Calculated properties

formula; space group; method; result
ZnPdSr2O4; P4/mmm, tetragonal; GGA-PBEsol; unit cell volume (Z = 1) 136.4 Å³
AlGa2P2As; I-4m2, tetragonal; GGA-PBEsol; "cell volume V (12 atoms) 252.5 Å³; volume per atom 21.04 Å³"